Calculated properties

With the bands' velocities (r2SCAN, with PBEsol's spin-orbit correction), we obtain for orthorhombic ThCoC2 [Amm2, #38] an ωp (r2SCAN + SOC correction, if any) of 3.00 eV.
With the bands' velocities (r2SCAN, with PBEsol's spin-orbit correction), we obtain for tetragonal La8NiIr5 [I-4, #82] an ωp (r2SCAN + SOC correction, if any) of 2.44 eV.